Calculated properties

film of cubic PtSn2(111) on tetragonal BaTiO3(210) by r²SCAN+rVV10 → shortest interatomic distance across the interface 2.08 angstrom, interface dipole barrier 2.22 eV
C17H11FN4O3S2 (P-1) by r²SCAN+rVV10 → number of electrons in occupied 2p states per C atom 2.7, normalized first moment of the occupied C 2p projected density of states about the VBM -5.21 eV, number of electrons in occupied 1s states per H atom 0.7, normalized first moment of the occupied H 1s projected density of states about the VBM -5.94 eV, number of electrons in occupied 2p states per O atom 4.4, normalized first moment of the occupied O 2p projected density of states about the VBM -3.72 eV
BaMgMnS3 (Cmcm) by r2SCAN → effective hole mass along the crystallographic c axis 1.5 m_0, hole effective mass along b 3.5 m_0, hole mass along the a-axis 12 m_0
CePd2As2 (I4/mmm) by r2SCAN → number of electrons in occupied 4s states per As atom 1.6, As 4s-band center vs. E_F (occupied states) -11.94 eV, number of electrons in occupied 4p states per As atom 3.5, As 4p-band center vs. E_F (occupied states) -4.30 eV
MgBeZn2S4 (P3m1) by PBEsol → volume 18.7 Å3/atom
Rh3Pd (I4/mmm) by r2SCAN → electrical resistivity at 300 K 10.3 micro-ohm cm
AgBiW2O8 (silver bismuth tungstate) (C2/m), p-type transport by r²SCAN with spin–orbit coupling (remark: The holes are so heavy that they may hop rather than move in bands, which the calculation assumes) → maximum power factor divided by relaxation time at room temperature 7.6 ×10¹⁰ W/(m K² s), maximum power factor divided by relaxation time at 600 K 8.5 ×10¹⁰ W/(m K² s), maximum power factor divided by relaxation time at 900 K 8.8 ×10¹⁰ W/(m K² s)
WRuAl (Cmcm) by r2SCAN → unscreened Drude plasma frequency ħω_p 4.57 eV, lowest principal unscreened plasma frequency 2.63 eV, lowest-energy plasmon 23.62 eV, solar absorptance at zero transmittance 47 %, fraction of daylight transmitted by a 10-nm-thick film 18 %, width of the photon-energy range with hyperbolic dispersion 0.00 eV